Calculated properties

## MoCo$_{5}$ (space group Cmmm, No. 65), -3% biaxial strain parallel to (100)
MACE-MPA-0 (machine-learned potential) results
total energy per atom referenced to zero strain: 24.75 meV/atom
average in-plane normal stress (+ tensile, − compressive): -12.69 GPa

## Ca3SiF2 (space group Cmcm)
PBE0 results
lowest optical phonon frequency at Γ (imaginary shown as negative): 66.54 cm⁻¹

## tetragonal EuVO$_{4}$ (space group I4$_{1}$/amd, No. 141)
BEEF-vdW results
atomic volume: 14.8 A^3/atom

## Ti$_{3}$GaC$_{2}$ (space group P6$_{3}$/mmc, No. 194)
r²SCAN results
ħω_p,a: 4.2 eV
Drude plasma energy ħω_p in the c direction: 1.7 eV

## Ta$_{2}$FePdSn$_{2}$ (space group I-42d, No. 122)
r²SCAN results
remark: signs depend on the cell's orientation
d14 coefficient: 13.7 pC/N
d36 coefficient: 19.0 pC/N

## Ti$_{4}$Cu$_{3}$Ga$_{2}$ (space group C2/m, No. 12)
r²SCAN results
V$_{zz}$ at the Ga nucleus: -4.92 ×10²¹ V/m²
EFG asymmetry (Ga): 0.53
Ga quadrupolar coupling constant C$_{Q}$ (absolute value): 20.4 MHz
highest Ga NQR frequency: 10.7 MHz

## ZrNb2Mo (space group P4/mmm)
r²SCAN results
real part of the relative permittivity at 633 nm: -5.6
imaginary relative permittivity (2nk) at 633 nm: 29

## Gd$_{3}$AlCrS$_{7}$ (space group P1, No. 1), at T = 600 K
r²SCAN results
percentage ratio of third-order to harmonic forces under classical thermal sampling: 25
% of heat-carrying phonon scattering from 4ph processes: 9
off-diagonal contribution to lattice thermal conductivity in percent: 40

## Ba$_{4}$MnSn$_{3}$O$_{12}$(110) (space group Im-3m, No. 229), a half-occupied layer of O termination above Ba$_{2}$MnSnO$_{2}$, from the bulk band edges
HSE results
CBM depth below vacuum: 4.32 eV

## CoNi$_{3}$Si$_{2}$ (space group P-6m2, No. 187)
rSCAN results
D(E) averaged from about 0.2 eV below to about 0.2 eV above E$_{F}$: 0.613 states/eV per atom

## V$_{2}$NiAu (space group P4/mmm, No. 123)
r²SCAN results
plasma frequency ω$_{p}$: 3.60 eV
root-mean-square Fermi velocity: 2.68 ×10⁵ m/s
figure of merit ρ$_{0λ}$: 11.0 ×10⁻¹⁶ Ω m²
min. plasma freq.: 3.41 eV
largest intraband plasma frequency: 3.70 eV
resistivity × MFP along the best axis: 10.1 ×10⁻¹⁶ Ω m²

## C16H14MnN8 (space group P21/c)
r2SCAN+rVV10 results
V$_{zz}$ at the Mn nucleus: 2.32 ×10²¹ V/m²
EFG asymmetry (Mn): 0.49
Mn quadrupolar coupling constant C$_{Q}$ (absolute value): 18.5 MHz
highest Mn NQR frequency: 5.33 MHz